Computed values

Mg2CsI5 (space group C2)
functional: GAM
conventional cell volume (16 atoms): 787.5 Å³

Ga3Y (space group I4/mmm)
functional: MACE-MPA-0 (machine-learned potential)
conventional cell volume (Z = 8): 632.9 Å³

GaPtLi2 (space group F-43m)
functional: MACE-MPA-0 (machine-learned potential)
conventional cell volume (16 atoms): 224.7 Å³

W4S5Te3 (space group Pm)
functional: PBE+D3(BJ)
conventional cell volume: 238.8 Å³
number of formula units Z: 1

MgCuRhSc (space group F-43m)
functional: DFT-HSE06
conventional cell volume (Z = 4): 256.9 Å³
volume per atom: 16.05 Å³

Al2AuZr2 (space group P4/mbm)
functional: DFT-PBEsol
conventional cell volume: 184.3 Å³
number of atoms in the cell: 10

vacancy-ordered double perovskite cesium hexabromotellurate(IV) (space group Fm-3m)
functional: DFT-r2SCAN
conventional cell volume (Z = 4): 1357 Å³

Sn3Se4 (space group R-3m)
functional: HSE06+D3
conventional cell volume (hexagonal axes): 526.9 Å³
number of formula units Z: 3